First-principles data

Task: estimate the DFT (r2SCAN) result for Pd₅NbZr₆ [Immm].
Answer: Nb-site V_zz -0.57 ×10²¹ V/m², electric field gradient asymmetry η at the niobium nucleus 0.24, Nb NQCC (absolute value) 4.37 MHz and highest ν_NQR(Nb) 0.726 MHz

Task: estimate the LDA+U result for In3GaTa4O16 [C2] (remark: doubtful).
Answer: reciprocal of the direction-averaged inverse hole effective mass 2.093 mₑ

Task: estimate the DFT (r2SCAN) result for Cu₂BiLaO₂Se₂ [P4mm].
Answer: elastic constant C11 160 GPa, elastic constant C12 51.9 GPa, elastic constant C13 56.7 GPa, elastic constant C33 99.9 GPa, elastic constant C44 16.7 GPa and elastic constant C66 39.8 GPa

Q: What does DFT (r2SCAN) give for the (101̄0) facet of Al₂Pt₅O₄ [P3̄m1]?
A: The workfunction is 5.16 eV.

Q: What does DFT (r2SCAN) give for Cr₃V₃Si₂ [R32]?
A: The bulk modulus B_0 is 239 GPa.

Q: What does hybrid DFT (HSE06) give for an As dopant on a Ti site (AsTi) in amorphous O₆₆.₆₇Ti₃₃.₃₃ (remark: this method missed its lab check; a learned potential made the glass)?
A: The standard deviation of the site distribution of vertical levels for the 0 to +1 transition, referenced to the valence band top is 0.31 eV, the standard deviation of the site distribution of vertical levels for the 0 to -1 transition, referenced to the valence band top is 0.16 eV and the standard deviation of the site distribution of vertical levels for the -1 to 0 transition, referenced to the valence band top is 0.12 eV.

Q: What does r2SCAN+rVV10 give for TiSeS [R3m]?
A: The theoretical min. direct gap is 0.17 eV.

Q: What does DFT (r2SCAN) give for Al₆GaAg₂ [Immm]?
A: The hyperbolic window width is 0.00 eV and the interband ε_2 averaged over 800–2500 nm is 66.